Calculated properties

With SevenNet-0 (machine-learned potential), we obtain for Cu3InSn3Bi in Pmm2 a cell volume of 185.9 Å³ and a number of atoms in the cell of 8.

With r²SCAN, we obtain for In4BP2Sb3 in R3m a cell volume (hexagonal axes) of 836.8 Å³, a number of formula units Z of 3 and a volume per atom of 27.89 Å³.

With HSE06, we obtain for ST12 Si a cell volume of 216.0 Å³ and a number of atoms in the cell of 12.

Calculations on Ru4Si7 (ruthenium silicide) in R3 with r²SCAN yield a cell volume (hexagonal axes) of 479.8 Å³ and a number of formula units Z of 3.